Simulation summary

TiAl$_{4}$O$_{8}$ [C2/m, #12], electrons as charge carriers
functional: r²SCAN + spin-orbit coupling
600 K Seebeck coefficient when doped to 1e+18 carriers per cubic centimeter: -738 μV K⁻¹
600 K Seebeck coefficient when doped to 1e+19 carriers per cubic centimeter: -539 μV K⁻¹
600 K Seebeck coefficient when doped to 1e+20 carriers per cubic centimeter: -340 μV K⁻¹
600 K Seebeck coefficient when doped to 1e+21 carriers per cubic centimeter: -132 μV K⁻¹